Computed values

PBEsol+DMFT run on marcasite-type RuN2 finished: coefficient of the T-linear term in the electronic heat capacity = 3.417 mJ/(mol K²)
r2SCAN run on Mg2ZrPd3 in P4/mmm finished: energy above the hull (EAH) = 21 meV/atom, crystal binding energy relative to isolated atoms = 4.25 eV per atom, DOS at E_F = 0.45 per eV per atom, bare Sommerfeld coefficient = 6.36 mJ/(mol K²), volumetric mass density = 7.67 g/cm³
r²SCAN+U, harmonic, at constant volume run on AgCu2(O2)(SO4)2 in P-1, no. 2 finished: phonon heat capacity at 298 K in the harmonic approximation (r2SCAN+U) = 256 J/(mol K)
PBEsol+DMFT run on BaNi2Cd in R-3m, no. 166 finished: coefficient of the T-linear term in the electronic heat capacity = 8.068 mJ/(mol K²)
r2SCAN run on La3CuSiS7 in P6_3, no. 173 finished: constant-volume heat capacity (Cv, 50 K) = 72 J/(mol K), constant-volume heat capacity (Cv, 100 K) = 162 J/(mol K), constant-volume heat capacity (Cv, 200 K) = 241 J/(mol K), constant-volume heat capacity (Cv, 298 K) = 269 J/(mol K), constant-volume heat capacity (Cv, 600 K) = 290 J/(mol K), constant-volume heat capacity (Cv, 1000 K) = 296 J/(mol K)
r2SCAN run on Bi4Ir6O19 in I23 finished: constant-volume heat capacity (Cv, 50 K) = 133 J/(mol K), constant-volume heat capacity (Cv, 100 K) = 258 J/(mol K), constant-volume heat capacity (Cv, 200 K) = 455 J/(mol K), constant-volume heat capacity (Cv, 298 K) = 563 J/(mol K), constant-volume heat capacity (Cv, 600 K) = 673 J/(mol K), constant-volume heat capacity (Cv, 1000 K) = 705 J/(mol K)
r2SCAN run on Hf6FeGe2 in P-62m, no. 189 finished: energy above the hull (EAH) = 66 meV/atom, crystal binding energy relative to isolated atoms = 6.08 eV per atom, DOS at E_F = 0.79 per eV per atom, bare Sommerfeld coefficient = 16.74 mJ/(mol K²), volumetric mass density = 12.29 g/cm³, formation energy with SOC = -0.460 eV per atom
PBEsol+DMFT run on Ta2CoAl3 in R-3m, no. 166 finished: coefficient of the T-linear term in the electronic heat capacity = 13.338 mJ/(mol K²)
r²SCAN+rVV10 run on ordered Ba0.5Sr0.5As2 in Pm, no. 6 finished: constant-volume heat capacity (Cv, 50 K) = 31.5 J/(mol K), constant-volume heat capacity (Cv, 100 K) = 56.1 J/(mol K), constant-volume heat capacity (Cv, 200 K) = 69.0 J/(mol K), constant-volume heat capacity (Cv, 298 K) = 72.0 J/(mol K), constant-volume heat capacity (Cv, 600 K) = 74.1 J/(mol K), constant-volume heat capacity (Cv, 1000 K) = 74.7 J/(mol K)
r2SCAN run on amorphous Co68Fe18B9Sc5 (remark: a learned potential made the glass) finished: vibrational entropy at room temperature = 3.42 k_B per atom, zero-point energy (ZPE) = 41.0 meV/atom
r2SCAN run on V12Ga3Ge in Pmmm, no. 47 finished: energy above the hull (EAH) = 37 meV/atom, crystal binding energy relative to isolated atoms = 4.55 eV per atom, DOS at E_F = 1.08 per eV per atom, bare Sommerfeld coefficient = 40.8 mJ/(mol K²), volumetric mass density = 6.91 g/cm³
r2SCAN run on RbGe3TaO9 in P-6c2, no. 188 finished: phonon entropy S_ph(50 K) = 36 J/(mol K), phonon entropy S_ph(100 K) = 99 J/(mol K), phonon entropy S_ph(200 K) = 214 J/(mol K), phonon entropy S_ph(298 K) = 308 J/(mol K), phonon entropy S_ph(600 K) = 511 J/(mol K), phonon entropy S_ph(1000 K) = 678 J/(mol K)
r2SCAN run on Sc3AlO in Cmcm, no. 63 finished: energy above the hull (EAH) = 39 meV/atom, crystal binding energy relative to isolated atoms = 5.23 eV per atom, DOS at E_F = 0.63 per eV per atom, bare Sommerfeld coefficient = 7.45 mJ/(mol K²), volumetric mass density = 3.45 g/cm³
r2SCAN run on Ti4CSb in C2/c finished: energy above the hull (EAH) = 106 meV/atom, crystal binding energy relative to isolated atoms = 5.37 eV per atom, DOS at E_F = 0.68 per eV per atom, bare Sommerfeld coefficient = 9.60 mJ/(mol K²), volumetric mass density = 5.69 g/cm³, formation energy with SOC = -0.556 eV per atom
r²SCAN+rVV10 run on calcioaravaipaite (Ca2PbAlF9) finished: phonon entropy S_ph(50 K) = 27 J/(mol K), phonon entropy S_ph(100 K) = 86 J/(mol K), phonon entropy S_ph(200 K) = 209 J/(mol K), phonon entropy S_ph(298 K) = 309 J/(mol K), phonon entropy S_ph(600 K) = 515 J/(mol K), phonon entropy S_ph(1000 K) = 676 J/(mol K)
r2SCAN run on Zn6GaAl5 in Cmmm, no. 65 finished: energy above the hull (EAH) = 55 meV/atom, crystal binding energy relative to isolated atoms = 2.41 eV per atom, DOS at E_F = 0.29 per eV per atom, bare Sommerfeld coefficient = 8.3 mJ/(mol K²), volumetric mass density = 5.37 g/cm³
r2SCAN run on C36 TiCo2 finished: energy above the hull (EAH) = 50 meV/atom, crystal binding energy relative to isolated atoms = 4.93 eV per atom, DOS at E_F = 0.93 per eV per atom, bare Sommerfeld coefficient = 6.60 mJ/(mol K²), volumetric mass density = 7.37 g/cm³
PBEsol+DMFT run on ordered Ba0.5Ca0.5RuO3 in Pmn2_1, no. 31 finished: coefficient of the T-linear term in the electronic heat capacity = 34.445 mJ/(mol K²)
r2SCAN run on Pd12In3Sb in P4/mmm, no. 123 finished: energy above the hull (EAH) = 21 meV/atom, crystal binding energy relative to isolated atoms = 4.15 eV per atom, DOS at E_F = 0.60 per eV per atom, bare Sommerfeld coefficient = 22.7 mJ/(mol K²), volumetric mass density = 11.28 g/cm³, formation energy with SOC = -0.460 eV per atom
r²SCAN+rVV10 run on BaY2S4 in Pnma, no. 62 finished: constant-volume heat capacity (Cv, 50 K) = 44.1 J/(mol K), constant-volume heat capacity (Cv, 100 K) = 102.2 J/(mol K), constant-volume heat capacity (Cv, 200 K) = 149.1 J/(mol K), constant-volume heat capacity (Cv, 298 K) = 162.4 J/(mol K), constant-volume heat capacity (Cv, 600 K) = 171.5 J/(mol K), constant-volume heat capacity (Cv, 1000 K) = 173.6 J/(mol K)
r2SCAN run on ZnO in P3m1 finished: constant-volume heat capacity (Cv, 50 K) = 8.0 J/(mol K), constant-volume heat capacity (Cv, 100 K) = 18.2 J/(mol K), constant-volume heat capacity (Cv, 200 K) = 32.2 J/(mol K), constant-volume heat capacity (Cv, 298 K) = 39.8 J/(mol K), constant-volume heat capacity (Cv, 600 K) = 47.0 J/(mol K), constant-volume heat capacity (Cv, 1000 K) = 48.8 J/(mol K) [expt.: ZnO (wurtzite, P63mc): heat capacity = 40.2 J/(mol K) (298 K)]
r2SCAN run on Ni7Sn2GeAs2 in I4/mmm finished: energy above the hull (EAH) = 70 meV/atom, crystal binding energy relative to isolated atoms = 4.26 eV per atom, DOS at E_F = 0.30 per eV per atom, bare Sommerfeld coefficient = 8.4 mJ/(mol K²), volumetric mass density = 7.98 g/cm³, formation energy with SOC = -0.200 eV per atom
r2SCAN run on Ni3Al2 in P4/mmm, no. 123 finished: energy above the hull (EAH) = 59 meV/atom, crystal binding energy relative to isolated atoms = 4.75 eV per atom, DOS at E_F = 0.54 per eV per atom, bare Sommerfeld coefficient = 6.35 mJ/(mol K²), volumetric mass density = 6.66 g/cm³
PBEsol+DMFT run on Zr2CrPt in Cmmm, no. 65 finished: coefficient of the T-linear term in the electronic heat capacity = 13.544 mJ/(mol K²)
PBEsol+DMFT run on Zr2PdAl3 in R-3m, no. 166 finished: coefficient of the T-linear term in the electronic heat capacity = 14.442 mJ/(mol K²)
r2SCAN run on Ti2NbZnC in P4/mmm, no. 123 finished: energy above the hull (EAH) = 102 meV/atom, crystal binding energy relative to isolated atoms = 5.42 eV per atom, DOS at E_F = 0.48 per eV per atom, bare Sommerfeld coefficient = 5.70 mJ/(mol K²), volumetric mass density = 6.01 g/cm³
r2SCAN run on Fe3Ir8 in C2/m finished: energy above the hull (EAH) = 27 meV/atom, crystal binding energy relative to isolated atoms = 6.55 eV per atom, DOS at E_F = 0.68 per eV per atom, bare Sommerfeld coefficient = 17.6 mJ/(mol K²), volumetric mass density = 18.77 g/cm³, formation energy with SOC = -0.098 eV per atom
PBEsol+DMFT at 600 K with a fixed double counting run on Ti5Mn3C in P4/mmm, no. 123, double counting: fixed, bands: pbesol, kelvin: 600 finished: relative DMFT spectral weight of the magnetic ions at the poorer gap edge (taken as 0 for no gap or a gap set by a wide band) = 0.00 %, electronic heat capacity coefficient by DMFT = 32.4 mJ/(mol K²)
r2SCAN run on L13 Pt3Cu finished: energy above the hull (EAH) = 0.0 meV/atom, crystal binding energy relative to isolated atoms = 5.38 eV per atom, DOS at E_F = 0.73 per eV per atom, bare Sommerfeld coefficient = 6.84 mJ/(mol K²), volumetric mass density = 18.62 g/cm³, formation energy with SOC = -0.131 eV per atom
PBEsol+DMFT run on RhNi4 in I4/mmm, no. 139 finished: coefficient of the T-linear term in the electronic heat capacity = 59.45 mJ/(mol K²)
r2SCAN run on CaMgIn4S8 in R3m finished: constant-volume heat capacity (Cv, 50 K) = 88 J/(mol K), constant-volume heat capacity (Cv, 100 K) = 195 J/(mol K), constant-volume heat capacity (Cv, 200 K) = 291 J/(mol K), constant-volume heat capacity (Cv, 298 K) = 321 J/(mol K), constant-volume heat capacity (Cv, 600 K) = 342 J/(mol K), constant-volume heat capacity (Cv, 1000 K) = 346 J/(mol K)
PET-OMAD-S (machine-learned potential) run on ordered Mo3Sn0.5Ge0.5 in Pm-3, no. 200 finished: mean linear expansion coefficient α at room temperature = 6.447 ppm/°C, average Grüneisen parameter at room temperature = 1.788, heat capacity at room temperature under constant pressure = 93.68 J/(mol K), 298.15 K entropy = 116.24 J/(mol K)